DFT results

compound, symmetry, case, functional, remark, result
Sm4N2S3, C2/m, hole transport, r²SCAN + SOC, -, thermoelectric power at room temperature and a carrier density of 1e+18 cm⁻³ 518 μV K⁻¹; thermoelectric power at room temperature and a carrier density of 1e+19 cm⁻³ 323 μV K⁻¹; thermoelectric power at room temperature and a carrier density of 1e+20 cm⁻³ 148 μV K⁻¹; thermoelectric power at room temperature and a carrier density of 1e+21 cm⁻³ 33 μV K⁻¹
ordered Mg0.5Hg0.5Se, R3m, electron transport, r²SCAN + SOC, "The undoped crystal's own electrons and holes change the coefficient by 10 μV/K or more up to 10¹⁸ per cm³ at 900 K, and the second set's often at heavier doping and lower temperature too. Those values hang on the gap, and on giving electrons and holes the same relaxation time. r2SCAN usually makes a gap too narrow. HSE06 gives these bands a gap of 1.00 eV", thermoelectric power at room temperature and a carrier density of 1e+18 cm⁻³ -187 μV K⁻¹; thermoelectric power at room temperature and a carrier density of 1e+19 cm⁻³ -61 μV K⁻¹
Bi2Pt2O7, Fd-3m, holes, HSE06 + SOC, -, thermoelectric power at room temperature and a carrier density of 1e+18 cm⁻³ 522 μV K⁻¹; thermoelectric power at room temperature and a carrier density of 1e+19 cm⁻³ 326 μV K⁻¹; thermoelectric power at room temperature and a carrier density of 1e+20 cm⁻³ 148 μV K⁻¹; thermoelectric power at room temperature and a carrier density of 1e+21 cm⁻³ 42 μV K⁻¹
BiMg2InO6, R3, electrons, HSE06 + SOC, -, thermoelectric power at room temperature and a carrier density of 1e+18 cm⁻³ -359 μV K⁻¹; thermoelectric power at room temperature and a carrier density of 1e+19 cm⁻³ -174 μV K⁻¹; thermoelectric power at room temperature and a carrier density of 1e+20 cm⁻³ -51 μV K⁻¹
Al3ScC3, P63/mmc, electron transport, r²SCAN + SOC, "The undoped crystal's own electrons and holes change the coefficient by 10 μV/K or more up to 10¹⁹ per cm³ at 600 K and up to 10²⁰ at 900 K, and the second set's often at heavier doping and lower temperature too. Those values hang on the gap, and on giving electrons and holes the same relaxation time. r2SCAN usually makes a gap too narrow. HSE06 gives these bands a gap of 0.74 eV", thermoelectric power at room temperature and a carrier density of 1e+18 cm⁻³ -500 μV K⁻¹; thermoelectric power at room temperature and a carrier density of 1e+19 cm⁻³ -311 μV K⁻¹; thermoelectric power at room temperature and a carrier density of 1e+20 cm⁻³ -134 μV K⁻¹; thermoelectric power at room temperature and a carrier density of 1e+21 cm⁻³ -40 μV K⁻¹
In2Te2S, C2/m, electrons, HSE06 + SOC, -, thermoelectric power at room temperature and a carrier density of 1e+18 cm⁻³ -442 μV K⁻¹; thermoelectric power at room temperature and a carrier density of 1e+19 cm⁻³ -251 μV K⁻¹; thermoelectric power at room temperature and a carrier density of 1e+20 cm⁻³ -107 μV K⁻¹; thermoelectric power at room temperature and a carrier density of 1e+21 cm⁻³ -41 μV K⁻¹
Mo2TiSe4S2, P3m1, hole transport, HSE06 + SOC, -, thermoelectric power at room temperature and a carrier density of 1e+18 cm⁻³ -18 μV K⁻¹; thermoelectric power at room temperature and a carrier density of 1e+20 cm⁻³ 90 μV K⁻¹; thermoelectric power at room temperature and a carrier density of 1e+21 cm⁻³ 33 μV K⁻¹
CdHg2Se3, Cc, electron transport, r²SCAN + SOC, "The undoped crystal's own electrons and holes change the coefficient by 10 μV/K or more up to 10¹⁸ per cm³ at 300 K, up to 10¹⁸ at 600 K and up to 10¹⁹ at 900 K, and the second set's often at heavier doping and lower temperature too. Those values hang on the gap, and on giving electrons and holes the same relaxation time. r2SCAN can close a real gap", thermoelectric power at room temperature and a carrier density of 1e+18 cm⁻³ -79 μV K⁻¹; thermoelectric power at room temperature and a carrier density of 1e+19 cm⁻³ -43 μV K⁻¹